| formula | symmetry | case | theory | remark | computed bandgap energy [eV] |
|---|---|---|---|---|---|
| Cd<sub>2</sub>OTe | #122 | biaxially strained by +3% in the (001) plane, cell otherwise fixed | HSE06 hybrid DFT | doubtful | 0.3 |